We ran r²SCAN on CaGa$_{2}$O$_{4}$ in #227 and found that its average on-site force constant of Ca is 211 N/m, its average on-site force constant of Ga is 241 N/m and its average on-site force constant of O is 201 N/m.
When Y$_{2}$ScIn$_{3}$Se$_{6}$ in #12 is calculated with r²SCAN+rVV10, the average on-site force constant of Y is 120 N/m, the average on-site force constant of Sc is 101 N/m, the average on-site force constant of In is 21 N/m and the average on-site force constant of Se is 80 N/m.
When antiperovskite Co$_{3}$InN is calculated with r²SCAN, the average on-site force constant of Co is 159 N/m, the average on-site force constant of In is 156 N/m and the average on-site force constant of N is 247 N/m.
We ran r²SCAN on RhBO$_{3}$ in #167 and found that its average on-site force constant of Rh is 516 N/m, its average on-site force constant of B is 606 N/m and its average on-site force constant of O is 393 N/m.